| formula | space group | case | functional | remark | result |
|---|---|---|---|---|---|
| CaHfO3 | R3c, No. 161 | - | DD-RSH-CAM with spin-orbit coupling | - | calculated electronic band gap 7.68 eV |
| ZrCoSi | Pnma, No. 62 | - | r2SCAN | - | ωp 1.85 eV; square root of the mean-square Fermi velocity 2.08 ×10⁵ m/s; figure of merit ρ0λ 32.6 ×10⁻¹⁶ Ω m²; minimum plasma frequency 1.80 eV; highest plasma frequency ωp in any direction 1.88 eV; best-axis ρλ 31.0 ×10⁻¹⁶ Ω m² |
| Ti3NiPd2Ge3 | Amm2, No. 38 | +1.5% uniaxial strain along [100] | MACE-MPA-0 (machine-learned potential) | - | lowest optical-branch frequency at the BZ center (negative for an imaginary mode) 85.51 cm-1 |
| Ni8Al | I4/mmm, No. 139 | - | r2SCAN | - | absorption cross section per unit volume of a small sphere in water from 400 to 700 nm 16 μm²/μm³; absorption cross section per unit volume of a small sphere in water from 700 to 1350 nm 3.9 μm²/μm³ |
| InP2S6 | R3, No. 146 | at 300 K | r²SCAN+rVV10 | metallic, and in good metals electrons carry most of the heat; the lattice part leaves out scattering by electrons, so may be too high | lattice thermal conductivity along the a axis within a single 100 nm grain 2.1 W/m-K; phonon thermal conductivity in the b direction inside one 100 nm grain 2.1 W/m-K; lattice thermal conductivity along the c axis within a single 100 nm grain 0.59 W/m-K |
| WMoS4 | P-6m2, No. 187 | at 300 K | r²SCAN+rVV10 | - | κL 98 W/m-K; phonon thermal conductivity of the isotopically pure crystal 130 W/m-K; κL at 100 nm grain size 29 W/m-K; phononic thermal diffusivity 51 mm²/s; CV per unit volume 1.92 MJ/(m³ K); anharmonic linewidth/frequency (heat-capacity-weighted, %) 0.17 |
| PdRhIrS4 | Imma, No. 74 | - | r2SCAN | - | mean Bader basin volume V_Bader of Pd 20.1 Å³; mean Bader basin volume V_Bader of Rh 13.9 Å³; mean Bader basin volume V_Bader of Ir 15.3 Å³; mean Bader basin volume V_Bader of S 18.2 Å³ |
| Cu6SnWSe8 | F-43m, No. 216 | (110) surface, top layer half a plane of Cu4Se4, then Cu2SnWSe4 | r2SCAN | - | calculated band gap energy at the crystal face 0.38 eV |
| Zn3CrN4 | Pmn21 | - | PET-OMAD, quasi-harmonic to first order, on a structure that the potential relaxed and DFT didn't | - | linear thermal expansion coefficient αc at 300 K calculated with a machine learning interatomic potential 4.8 ppm/K |
| LiBeN | P21/c, No. 14 | Al at the Be position (Al_Be) | r²SCAN with HSE06 band edges | - | emission linewidth at 300 K for hole capture by the 0 charge state 0.69 eV |
| BaMg2Zn2 | Cmmm, No. 65 | - | PET-OMat-S (machine-learned potential) | - | lowest optical-branch frequency at the BZ center (negative for an imaginary mode) 55.23 cm-1 |
| AgCd2InS4 | I-42m, No. 121 | - | r2SCAN | signs depend on the cell's orientation | second-harmonic generation coefficient d14 -13.0 pm/V |
| Tl2YInBr6 | R3 | - | r²SCAN+rVV10 | - | electron DOS effective mass 4.6 m_e; effective density of states at the conduction band edge at 300 K 2.5e+20 cm⁻³; energy separation between the two lowest conduction bands 0.51 eV; effective mass of a hole (m*h) 1.5 m_e; density-of-states mass md* for holes 1.8 m_e; effective density of states at the valence band edge at 300 K 6.2e+19 cm⁻³ |
| SrBi2O4 | C2/m, No. 12 | O monovacancy (V_O), site 4i at 0.33 0 0.58, in the growth that favours it most | r²SCAN+rVV10 with HSE06 band edges | further charges may be stable | defect formation enthalpy with the Fermi energy at midgap 0.60 eV |
| Co5NiPt6 | Immm, No. 71 | - | r2SCAN | - | density of electronic states at εF 0.74 per eV per atom |
| ZrAsSe | Immm, No. 71 | - | r2SCAN | - | principal EFG component Vzz at the Zr site -3.13 ×10²¹ V/m²; zirconium electric field gradient (EFG) asymmetry parameter 0.46; abs(CQ) for Zr 13.3 MHz; Zr NQR frequency ν_NQR (highest line) 3.84 MHz; principal EFG component Vzz at the As site 21.1 ×10²¹ V/m²; arsenic electric field gradient (EFG) asymmetry parameter 0.38 |